DFT results

Within r2SCAN meta-GGA, SmPtGa (Pnma, orthorhombic) is found to have an elastic constant (C11) of 143 GPa, an elastic constant (C12) of 83.1 GPa, an elastic constant (C13) of 87.7 GPa, an elastic constant (C22) of 185 GPa, an elastic constant (C23) of 109 GPa and an elastic constant (C33) of 168 GPa.

The (130) surface of Li3Sn4Se8 (C2/m) was studied in r²SCAN+rVV10, where its surface energy equals 0.4 J/m².

Within r²SCAN+rVV10, NbAsSe<sub>5</sub> (P2<sub>1</sub>/m, monoclinic) is found to have a states at the Fermi level per eV per atom of its element (Nb 4d) of 0.62, a states at the Fermi level per eV per atom of its element (As 4s) of 0.15, a states at the Fermi level per eV per atom of its element (As 4p) of 0.033 and a states at the Fermi level per eV per atom of its element (Se 4p) of 0.22.

Within HSE06 hybrid DFT, delafossite LuAgO<sub>2</sub> is found to have an electronic permittivity of 4.35, a refractive index of 2.09, a birefringence of 0.056, a reflectance below the gap of 0.124 and an electronic polarisability of 7.86 Å³ per formula unit.

PdAgAu<sub>2</sub>Sn<sub>6</sub> (P2<sub>1</sub>/c, monoclinic) was studied in r2SCAN meta-GGA, where its states at Fermi level with spin-orbit coupling equals 0.40 per eV per atom.

NaAg2IrCl6 (R-3) was studied in r2SCAN meta-GGA, where its mean Bader charge (Na) equals 0.89 e, its mean Bader charge (Ag) equals 0.60 e, its mean Bader charge (Ir) equals 1.08 e and its mean Bader charge (Cl) equals -0.53 e.

Within PBEsol+DMFT at 600 K with a fixed double counting, Zr<sub>2</sub>Fe<sub>3</sub>Ge (P6<sub>3</sub>/mmc, hexagonal) is found to have a magnetic ions' share of the states at the poorer edge of the gap by DMFT, taken as 0 if there is no gap or a wide band sets it of 0.00 % and a mean lasting moment of the Fe atoms by DMFT of 1.15 μB.

CoCN<sub>2</sub> (P6<sub>3</sub>/mmc, hexagonal) (-1% biaxial strain parallel to (0001)) was studied in r2SCAN meta-GGA, where its volume equals 9 Å³ per atom.

Within r2SCAN meta-GGA, ScZr<sub>2</sub>B<sub>6</sub> (P6/mmm, hexagonal) is found to have a shear modulus of 232 GPa, a Young's modulus of 520 GPa, a Poisson ratio of 0.12, a density of 5.29 g/cm³, a hydrostatic bulk modulus of 227 GPa and a universal anisotropy index of 0.10.

Within r²SCAN+rVV10, RbCu<sub>2</sub>ICl<sub>2</sub> (P2<sub>1</sub>/m, monoclinic) is found to have an electrons per atom (filled shells, Cl 3p) of 5.7 and a band centre from the valence band top (filled shells, Cl 3p) of -3.43 eV.

Ca2MgPd2 (Immm) was studied in GGA-PBEsol, where its density equals 4.78 g/cm³, its energy above competing phases equals -18 meV/atom and its states at Fermi level equals 0.43 per eV per atom.

CaFe2O4-type SrY<sub>2</sub>O<sub>4</sub>(001)/cubic KZnF<sub>3</sub>(110) was studied in r²SCAN+rVV10 with HSE06 band edges, where its valence offset (film less substrate) equals 1.67 eV and its conduction offset (film less substrate) equals 0.594 eV.

KNd(SO4)2 (P-1) was studied in HSE06 hybrid DFT, where its electronic permittivity equals 2.66, its refractive index equals 1.63, its birefringence equals 0.071, its reflectance below the gap equals 0.057 and its electronic polarisability equals 13.5 Å³ per formula unit.

Conduction-band electrons in PbO (Pnma, orthorhombic) was studied in r²SCAN + SOC, where its Seebeck coefficient at 600 K (doping 1e+18 per cm³) equals -557 μV/K, its Seebeck coefficient at 600 K (doping 1e+19 per cm³) equals -361 μV/K, its Seebeck coefficient at 600 K (doping 1e+20 per cm³) equals -181 μV/K and its Seebeck coefficient at 600 K (doping 1e+21 per cm³) equals -54 μV/K.

Nb<sub>2</sub>RuCu (Fm-3m, cubic) was studied in GGA-PBEsol, where its lowest optical phonon at the zone centre (negative if imaginary) equals 52.01 cm⁻¹.

Within GGA-PBEsol, AsF3 (P63/mmc) is found to have a volume of 10 Å³ per atom.

KMnAuS<sub>2</sub> (Cmme, orthorhombic) was studied in r²SCAN+rVV10, where its distance to the next valence band of its spin equals 0.70 eV.

Within r²SCAN+U and HSE06, FeV<sub>2</sub>O<sub>4</sub> (I4<sub>1</sub>/a, tetragonal) is found to have a highest polar longitudinal frequency of 705 cm-1.

SrAcB<sub>12</sub> (Fm-3m, cubic) was studied in r2SCAN meta-GGA, where its states at Fermi level with spin-orbit coupling equals 0.07 per eV per atom.

A dilute Si impurity in MAX-phase Ti<sub>2</sub>GaC was studied in r2SCAN meta-GGA (remark: it replaces Ga; with a chemical potential of -0.89 eV for the replaced atom), where its heat of solution from its element equals -0.99 eV.

Within r2SCAN meta-GGA, Pd5Pt2Cu (Immm) is found to have a mean interband ε2 from 800 to 2500 nm of 49.

SrCaPtGa (Amm2, orthorhombic) was studied in r2SCAN meta-GGA, where its mean Bader charge (Sr) equals 1.32 e, its mean Bader charge (Ca) equals 1.35 e, its mean Bader charge (Pt) equals -1.89 e and its mean Bader charge (Ga) equals -0.77 e.

Within r2SCAN meta-GGA, La2Ni4Ge3Sb (P-4m2) is found to have an electrons per atom (filled shells, Sb 5p) of 3.4 and a band centre from the Fermi level (filled shells, Sb 5p) of -4.11 eV.

Within HSE06 hybrid DFT, SrFe(SeO4)2 (P-1) is found to have an electronic permittivity of 3.10, a refractive index of 1.76, a birefringence of 0.051, a reflectance below the gap of 0.076 and an electronic polarisability of 15.3 Å³ per formula unit.